First-principles data

Formula, Symmetry, System, Method, net magnetic moment μ [μ_B/atom], experimental value
Sc6CoAs2, P-62m, -, r²SCAN, 0.40, -
CsNpSbO6, Imma, -, r²SCAN, 0.00, -
MnWO3Cl2, Cmcm, -, r²SCAN+U, 0.00, -
Th2Fe17, R-3m, -, r²SCAN, 2.23, "saturation moment per atom = 1.57 μB (Th2Zn17 type, 0 K)"
MgNi(OH)2Cl2, P3m1, -, r²SCAN+U+rVV10, 0.25, -
ThCr2Si2-type LaCo2P2, I4/mmm, at 6 GPa, HSE06, 0.33, LaCo2P2 (I4/mmm) at ambient pressure: saturation moment per atom = 0.16 μB
Fe7GaAl4, P-3m1, -, HISS, 1.53, -
Cu2CdTe3O8Cl2, P2/c, -, r²SCAN+rVV10, 0.00, -
Cs2Am3O6, C2/m, -, r²SCAN, 1.55, -
Co3Pt4Cu5, P3m1, -1.5% uniaxial strain along [11-20], PBEsol, 0.47, -
strontium gallate, P2_1/c, -, HSE06, 0.00, -
Nb2VB6, P6/mmm, -, r²SCAN+rVV10, 0.00, -
RaCd30S31, R-3, -, r²SCAN, 0.00, -
Mn3PSe8, R-3m, -, r²SCAN+rVV10, 0.00, -
BaPtF4, I4/mcm, -, r²SCAN+rVV10, 0.00, -
MgHfAl, Imma, -, r²SCAN, 0.00, -